Calculated properties

Task: estimate the r2SCAN meta-GGA result for Gd$_{3}$Si$_{2}$S$_{8}$Cl (space group C2/c, No. 15).
Answer: energy above the convex hull 11 meV/atom, cohesive energy (E$_{coh}$) 5.02 eV per atom and density 4.35 g/cm³

Q: What does r2SCAN+U give for Cs$_{3}$Rb$_{3}$NiF$_{8}$ (space group R$\bar{3}$m, No. 166)?
A: The energy above the convex hull is 59 meV/atom and the density is 4.04 g/cm³.

Q: What does r2SCAN+rVV10 give for CsDyGeI$_{6}$ (space group P312, No. 149) (remark: 4f levels left out)?
A: The energy above the convex hull is 47 meV/atom, the density is 4.31 g/cm³ and the formation energy with SOC is -1.172 eV per atom.

Q: What does r2SCAN+rVV10 give for Cs3AgSe (space group P21/m)?
A: The energy above the convex hull is 51 meV/atom, the cohesive energy (E$_{coh}$) is 2.38 eV per atom and the density is 4.59 g/cm³.

Task: estimate the r2SCAN+U result for CrHfVO$_{6}$ (space group P4$_{2}$nm, No. 102).
Answer: energy above the convex hull 95 meV/atom, density 6.53 g/cm³ and formation energy with SOC -2.782 eV per atom

Task: estimate the r2SCAN+rVV10 result for CsAgPtBr$_{6}$ (space group P312, No. 149).
Answer: energy above the convex hull 106 meV/atom, cohesive energy (E$_{coh}$) 2.82 eV per atom, density 4.60 g/cm³ and formation energy with SOC -0.714 eV per atom

Q: What does r2SCAN meta-GGA give for K$_{2}$NaScO$_{3}$ (space group Cmme, No. 67)?
A: The energy above the convex hull is 25 meV/atom, the cohesive energy (E$_{coh}$) is 4.46 eV per atom and the density is 2.59 g/cm³.

Q: What does r2SCAN meta-GGA give for LaScGeO$_{5}$ (space group C2/c, No. 15)?
A: The energy above the convex hull is 9 meV/atom, the cohesive energy (E$_{coh}$) is 6.38 eV per atom and the density is 5.17 g/cm³.

Task: estimate the r2SCAN+rVV10 result for Tl$_{3}$SBr (space group C2/m, No. 12).
Answer: energy above the convex hull 59 meV/atom, cohesive energy (E$_{coh}$) 2.90 eV per atom, density 7.68 g/cm³ and formation energy with SOC -0.505 eV per atom

Task: estimate the r2SCAN meta-GGA result for BaCaAuN (space group Cmcm, No. 63).
Answer: energy above the convex hull 0.0 meV/atom, cohesive energy (E$_{coh}$) 3.93 eV per atom, density 6.80 g/cm³ and formation energy with SOC -0.830 eV per atom

Q: What does r2SCAN+U give for K$_{2}$Fe$_{2}$(SO$_{4}$)$_{3}$ (space group P2$_{1}$2$_{1}$2$_{1}$, No. 19)?
A: The energy above the convex hull is 0.0 meV/atom and the density is 3.17 g/cm³.

Task: estimate the r2SCAN+rVV10 result for NaNpCl$_{6}$ (space group C2/m, No. 12).
Answer: energy above the convex hull 23 meV/atom, cohesive energy (E$_{coh}$) 3.67 eV per atom, density 3.48 g/cm³ and formation energy with SOC -1.940 eV per atom

Q: What does r2SCAN meta-GGA give for Ag$_{2}$ScGaS$_{4}$ (space group I$\bar{4}$, No. 82)?
A: The energy above the convex hull is 74 meV/atom, the cohesive energy (E$_{coh}$) is 4.01 eV per atom and the density is 4.16 g/cm³.

Task: estimate the r2SCAN+rVV10 result for AuO (space group C2/m, No. 12).
Answer: energy above the convex hull 63 meV/atom, cohesive energy (E$_{coh}$) 3.41 eV per atom, density 11.86 g/cm³ and formation energy with SOC -0.094 eV per atom

Task: estimate the r2SCAN+rVV10 result for SnP$_{2}$S$_{6}$ (space group R3, No. 146).
Answer: energy above the convex hull 0.0 meV/atom, cohesive energy (E$_{coh}$) 3.60 eV per atom, density 3.04 g/cm³ and formation energy with SOC -0.371 eV per atom

Q: What does r2SCAN meta-GGA give for Li$_{2}$CdSiO$_{4}$ (space group Pnma, No. 62)?
A: The energy above the convex hull is 0.0 meV/atom, the cohesive energy (E$_{coh}$) is 4.92 eV per atom and the density is 4.11 g/cm³.

Q: What does r2SCAN+rVV10 give for C$_{16}$H$_{16}$ClNO$_{4}$ (space group Cc, No. 9)?
A: The energy above the convex hull is 265 meV/atom, the cohesive energy (E$_{coh}$) is 4.91 eV per atom and the density is 1.42 g/cm³.

Q: What does r2SCAN+rVV10 give for BaAgSb (space group I4$_{1}$md, No. 109)?
A: The energy above the convex hull is 48 meV/atom, the cohesive energy (E$_{coh}$) is 3.61 eV per atom, the density is 6.45 g/cm³ and the formation energy with SOC is -0.878 eV per atom.

Q: What does r2SCAN meta-GGA give for BaGaSiH (space group P3m1, No. 156)?
A: The energy above the convex hull is 0.0 meV/atom, the cohesive energy (E$_{coh}$) is 3.50 eV per atom and the density is 4.72 g/cm³.

Q: What does r2SCAN+U give for Rb$_{3}$Mn$_{2}$SnF$_{9}$ (space group P$\bar{3}$m1, No. 164)?
A: The energy above the convex hull is 61 meV/atom, the density is 4.30 g/cm³ and the formation energy with SOC is -2.870 eV per atom.

Q: What does r2SCAN+U give for PbCoPaO$_{5}$ (space group C2/c, No. 15)?
A: The energy above the convex hull is 145 meV/atom, the density is 7.56 g/cm³ and the formation energy with SOC is -2.312 eV per atom.

Task: estimate the r2SCAN+U result for V3O2(BO3) (space group P21212).
Answer: energy above the convex hull 0.0 meV/atom and density 4.55 g/cm³

Q: What does r2SCAN+rVV10 give for Ca$_{2}$SnSe$_{3}$ (space group Immm, No. 71)?
A: The energy above the convex hull is 39 meV/atom, the cohesive energy (E$_{coh}$) is 4.35 eV per atom, the density is 4.57 g/cm³ and the formation energy with SOC is -1.673 eV per atom.

Task: estimate the r2SCAN meta-GGA result for PbNiIO$_{6}$ (space group P312, No. 149).
Answer: energy above the convex hull 0.0 meV/atom, cohesive energy (E$_{coh}$) 3.65 eV per atom, density 6.64 g/cm³ and formation energy with SOC -0.737 eV per atom

Q: What does r2SCAN+rVV10 give for PbGe5Br12 (space group C2/m)?
A: The energy above the convex hull is 25 meV/atom, the cohesive energy (E$_{coh}$) is 2.91 eV per atom, the density is 4.69 g/cm³ and the formation energy with SOC is -0.602 eV per atom.

Task: estimate the r2SCAN meta-GGA result for BaCN2 (space group Pnma).
Answer: energy above the convex hull 0.0 meV/atom, cohesive energy (E$_{coh}$) 5.75 eV per atom and density 3.74 g/cm³
Experiment gives BaCN2 (orthorhombic, Pn21a or Pnma) a density of 3.11 g/cm³ (single crystal, X-ray density, X-ray diffraction).

Task: estimate the r2SCAN meta-GGA result for Na$_{3}$LiRu$_{2}$O$_{6}$ (space group C2/m, No. 12).
Answer: energy above the convex hull 0.0 meV/atom, cohesive energy (E$_{coh}$) 4.46 eV per atom and density 4.88 g/cm³

Task: estimate the r2SCAN+U result for Cs$_{2}$PuO$_{2}$Br$_{4}$ (space group P2$_{1}$/c, No. 14).
Answer: energy above the convex hull 91 meV/atom and density 4.62 g/cm³

Q: What does r2SCAN meta-GGA give for weberite-type Gd$_{3}$NbO$_{7}$ (space group Cmcm, No. 63)?
A: The energy above the convex hull is 0.0 meV/atom, the cohesive energy (E$_{coh}$) is 7.05 eV per atom and the density is 7.49 g/cm³.

Q: What does r2SCAN meta-GGA give for Ba$_{6}$CuAu$_{3}$ (space group P2$_{1}$/m, No. 11)?
A: The energy above the convex hull is 63 meV/atom, the cohesive energy (E$_{coh}$) is 3.08 eV per atom, the density is 5.91 g/cm³ and the formation energy with SOC is -0.442 eV per atom.

Q: What does r2SCAN+rVV10 give for C$_{2}$H$_{6}$ClNO$_{4}$S$_{2}$ (space group P2$_{1}$/c, No. 14)?
A: The energy above the convex hull is 374 meV/atom, the cohesive energy (E$_{coh}$) is 3.80 eV per atom and the density is 1.94 g/cm³.

Task: estimate the r2SCAN meta-GGA result for Rb3TlTe2O8 (space group P-3m1).
Answer: energy above the convex hull 36 meV/atom, cohesive energy (E$_{coh}$) 3.61 eV per atom, density 4.79 g/cm³ and formation energy with SOC -1.332 eV per atom